DFT results

At the LDA level, Ti3Pt2Ga in P4/mmm shows a volume of the unit cell (Z = 1) of 88.04 Å³ and a volume per atom of 14.67 Å³.
According to HSE06+D3, ZnAlPSe in R3m has a volume of the unit cell (hexagonal axes, Z = 3) of 250.4 Å³.
According to PBEsol, Pd2Mn in Pnma (remark: not the ground state) has a volume of the unit cell of 172.3 Å³ and a number of atoms in the cell of 12.
At the r²SCAN level, Na3Sr2PdO6 in C2/m shows a volume of the unit cell (Z = 2) of 335.5 Å³.
At the r²SCAN level, Ta4ZrNb in P2/m shows a volume of the unit cell (Z = 1) of 112.6 Å³ and a volume per atom of 18.77 Å³.
According to r²SCAN, GaInSb2 in C2/m has a volume of the unit cell (8 atoms) of 202.9 Å³ and a volume per atom of 25.36 Å³.
According to r²SCAN, TaVTi4Ga2 in I4/mmm has a volume of the unit cell (16 atoms) of 256.2 Å³ and a volume per atom of 16.01 Å³.
According to PBEsol, Sr4ScNbSe8 in C2/m has a volume of the unit cell (Z = 2) of 789.9 Å³.
At the r²SCAN level, Sr2CuO3 in Immm shows a volume of the unit cell of 173.6 Å³, a number of formula units Z of 2 and a volume per atom of 14.47 Å³.
According to vdW-DF3-opt1, CdSiF6 in R-3 has a volume of the unit cell (hexagonal axes) of 289.0 Å³, a number of atoms in the cell of 24 and a volume per atom of 12.04 Å³.
At the SCAN level, GeSn5N8 in F-43m shows a volume of the unit cell of 707.9 Å³ and a number of formula units Z of 4.
According to LDA, Ca2HgSi in Fm-3m has a volume of the unit cell of 369.4 Å³ and a number of formula units Z of 4.
At the MACE-MPA-0 (machine-learned potential) level, TiSnSi2O8 in P3m1 shows a volume of the unit cell of 261.4 Å³ and a number of formula units Z of 1.
At the PBEsol level, In3GaAs4 in I4/mmm shows a volume of the unit cell (16 atoms) of 347.5 Å³ and a volume per atom of 21.72 Å³.
According to PET-OMAD-S (machine-learned potential), BaCd2Sb2 in P-3m1 has a volume of the unit cell of 157.1 Å³ and a number of formula units Z of 1.
According to r²SCAN, LaPd2 in Fd-3m has a volume of the unit cell of 480.7 Å³ and a number of atoms in the cell of 24.
At the r²SCAN level, La2RuC in R-3m shows a volume of the unit cell (hexagonal axes, 12 atoms) of 261.0 Å³ and a volume per atom of 21.75 Å³.
At the r2SCAN+rVV10 level, CsGdHgSe3 in Cmcm shows a volume of the unit cell of 749.3 Å³ and a number of atoms in the cell of 24.
According to PBEsol, NbW7 in P4/mmm has a volume of the unit cell of 127.1 Å³, a number of formula units Z of 1 and a volume per atom of 15.89 Å³.
At the PBEsol level, MgZr3 in Pm-3m shows a volume of the unit cell of 86.34 Å³ and a number of formula units Z of 1.
According to optB86b-vdW, HgIn2Te4 in R-3m has a volume of the unit cell (hexagonal axes) of 745.5 Å³ and a number of formula units Z of 3.
According to BLYP, LuIrF6 in R-3 has a volume of the unit cell (hexagonal axes) of 377.1 Å³ and a number of atoms in the cell of 24.
According to PET-OMat-S (machine-learned potential), SnSi4 in C2/m has a volume of the unit cell of 460.5 Å³, a number of atoms in the cell of 20 and a volume per atom of 23.02 Å³.
At the SevenNet-0 (machine-learned potential) level, B2 cobalt monosilicide shows a volume of the unit cell (Z = 1) of 21.56 Å³.